At the DFT (r2SCAN) level, rhombohedral MgCd2WO6 (R3) (at 10 GPa) shows a relative change in volume ΔV/V0 of -5.886 %.

According to r2SCAN+D3(BJ), hexagonal Al3B5N8 (P-6m2) (at 4 GPa) has a relative change in volume ΔV/V0 of -10.68 %.